Calculated properties

Q: What does r2SCAN meta-GGA give for Ca3OTe2 in P-3m1?
A: The electron band mass is 0.42 m_e.

Q: What does r2SCAN+U give for K2Co(SO4)2·6H2O in P2_1/c, #14?
A: The compression modulus is 28 GPa.